First-principles data

[r2SCAN+rVV10] Y4C2Se (R-3m): reflectance at 450 nm = 35 %, reflectance at 550 nm = 31 %, reflectance at 633 nm = 32 %, reflectance at 650 nm = 32 %
[r2SCAN with HSE06 band edges] hafnium zirconium oxide (HfZr3O8) (I-42m), vacancy on the oxygen sublattice, site 8i at 0.25 0.25 0.1 (remark: further charges may be stable): zero-phonon line for hole capture in charge state 0 = 4.45 eV, structural relaxation energy after a defect of charge 0 captures a hole = 1.08 eV, average phonon energy for hole capture in charge state 0 = 48 meV, Huang–Rhys factor (lower bound) for hole capture in the 0 charge state = 22.6, classical hole capture barrier (q = 0) = 2.64 eV, Eem (radiative h⁺ capture, initial charge 0) = 3.37 eV
[HSE06 + spin-orbit coupling] barium strontium gold phosphide (BaSrAuP) (F-43m), valence-band holes: maximum power factor per unit relaxation time (PF/τ) for Seebeck magnitudes ≥ 100 μV/K at 300 K = 21 ×10¹⁰ W/(m K² s)
[r2SCAN + spin-orbit coupling] hafnium titanium nitride (HfTi2N4) (Cmcm) (remark: The undoped crystal's own electrons and holes change the coefficient by 10 μV/K or more up to 10²¹ per cm³ at 300 K, up to 10²¹ at 600 K and up to 10²¹ at 900 K, and the second set's often at heavier doping and lower temperature too. Those values hang on the overlap, and on giving electrons and holes the same relaxation time. r2SCAN can close a real gap. HSE06 gives these bands no gap): Seebeck tensor component Scc at 300 K without doping = 21 μV/K, Seebeck tensor component Scc at 600 K without doping = 36 μV/K, Seebeck tensor component Scc at 900 K without doping = 44 μV/K
[r2SCAN+U] RaU(PO4)2 (C2/c): magnitude of the spin contribution to the uranium magnetic moment in the presence of SOC = 1.63 μ_B, net spin moment μS from a spin-orbit calculation = 1.90 μB per formula unit
[r2SCAN+U+rVV10] rubidium iron bromide (RbFeBr3) (C2/c): ΔE_hull = 0.0 meV/atom, mass density = 4.26 g/cm^3
[HSE06 + spin-orbit coupling] RbNbB2O6 (Pmn21), valence-band holes: highest power factor normalised by the relaxation time at 300 K = 20 ×10¹⁰ W/(m K² s), highest power factor normalised by the relaxation time at 600 K = 34 ×10¹⁰ W/(m K² s), highest power factor normalised by the relaxation time at 900 K = 41 ×10¹⁰ W/(m K² s)
[r2SCAN+rVV10 with HSE06 band edges] β-YSF(10-10)/cubic Si(110) junction: valence-band offset (YSF minus Si) = -2.33 eV, conduction-band offset (YSF minus Si) = 0.0851 eV
[r2SCAN+U shifted to the HSE06 gap] lanthanum magnesium titanium oxide (La4MgTi3O12) (P-1): calculated absorption edge offset above Eg = 0.14 eV, photon energy at which the direct absorption coefficient reaches 10 μm⁻¹ = 1.82 eV, maximum theoretical PV efficiency for a 0.5-micrometer-thick absorber (direct absorption only) = 26.6 %
[r²SCAN] rubidium lead oxide (Rb4PbO4) (P-1): second-order elastic constant C44 = 12.3 GPa, second-order elastic constant C55 = 12.9 GPa, second-order elastic constant C66 = 13.2 GPa, second-order elastic constant C14 = -2.5 GPa, second-order elastic constant C15 = 5.0 GPa, second-order elastic constant C16 = -0.2 GPa
[r2SCAN shifted to the HSE06 gap] Sr10Mg5WMo4O30 (P-1): zero-frequency electronic refractive index = 2.14, high-frequency dielectric constant ε∞ = 4.56, refractive index n (λ = 589 nm) = 2.22, Δn (long-wavelength limit) = 0.005, birefringence at 589 nm = 0.004, Abbe number Vd = 17
[r²SCAN] strontium copper arsenide (Sr2Cu6As5) (I4/mmm): unit-cell edge length a = 4.213 Å, unit-cell parameter c = 26.21 Å
[r2SCAN+rVV10] film of MAX-phase V2GaC(0001) on hexagonal V2AlC(0001): work of separation W_sep = 6.31 J m-2, shortest nearest-neighbour distance across the interface = 2.76 Å, interfacial contact potential = -0.00261 eV
[r2SCAN+rVV10] AgGaTeS (Cc): bulk-to-shear modulus ratio = 3.22, longitudinal wave velocity = 3.86 km/s, speed of sound (transverse waves) = 1.81 km/s, Debye velocity = 2.04 km/s, θD = 206 K, glass limit of κ_lat = 0.48 W m⁻¹ K⁻¹
[r²SCAN] ditantalum silicide (P63/mmc): mean atomic volume = 16.7 Å^3/atom
[r²SCAN] Na-Au compound Na2Au (Fm-3m): room-temperature resistivity = 44.2 uOhm cm
[r²SCAN] CaRhBN (P4/nmm): ε2 at 0.5 eV excluding the intraband (Drude) term = 7.8, ε2 at 0.75 eV excluding the intraband (Drude) term = 11, ε2 at 1 eV excluding the intraband (Drude) term = 12, ε2 at 1.25 eV excluding the intraband (Drude) term = 9.2, ε2 at 1.5 eV excluding the intraband (Drude) term = 9.5, ε2 at 2 eV excluding the intraband (Drude) term = 8.0
[r²SCAN] BaTiS3 (Cmc21): polar well depth ΔE per atom (upper bound) = 9.9 meV/atom, energy difference ΔE (non-polar reference minus polar structure) = 9.9 meV/atom
[r2SCAN+U] CsNaPuCl6 (P-31c): mean atomic volume = 37.0 Å^3/atom
[r²SCAN] Ca-Pd-Pt-In compound CaPdPtIn5 (Imm2) (remark: metallic, and in good metals electrons carry most of the heat): bulk-to-shear modulus ratio = 2.62, longitudinal wave velocity = 3.61 km/s, speed of sound (transverse waves) = 1.82 km/s, Debye velocity = 2.04 km/s, θD = 213 K, glass limit of κ_lat = 0.50 W m⁻¹ K⁻¹
[r²SCAN] K2Nb3SbO11 (R-3c): net spin moment = 0.00 μB per atom
[r²SCAN] NbW5Mo4 (P4/mmm), (110) surface, 8.9 Å film: mean nearest-neighbor separation = 2.665 Å, slab thickness between the outermost nuclei = 6.917 Å, closest atom–atom distance = 2.632 Å
[r2SCAN+rVV10] AgSbTeSe (Cm): ε2 at 0.5 eV excluding the intraband (Drude) term = 48, ε2 at 0.75 eV excluding the intraband (Drude) term = 52, ε2 at 1 eV excluding the intraband (Drude) term = 44, ε2 at 1.25 eV excluding the intraband (Drude) term = 29, ε2 at 1.5 eV excluding the intraband (Drude) term = 30, ε2 at 2 eV excluding the intraband (Drude) term = 14
[DD-RSH-CAM] lithium tantalum niobium oxide (Li2TaNbO6) (R3), nitrogen dopant on an oxygen site, site 9b at 0.05 0.7 0.28: (2+/3+) charge transition level above the VBM = 2.84 eV, (2+/3+) charge transition level below the CBM = 3.47 eV